According to DFT (PBEsol), tetragonal NpCu4Al8 in I4/mmm ((001) biaxial strain, ε = +1.5%) has a strain energy Es of 5.113 meV per atom and an avg. in-plane stress (+ = tension) of 3.533 GPa.
At the PET-OMat-S (machine-learned potential) level, monoclinic Hf2NiSi2 in C2/m (under biaxial strain of +2.4% in the (001) plane, other dimensions fixed) shows a strain energy Es of 20.79 meV per atom and an avg. in-plane stress (+ = tension) of 8.350 GPa.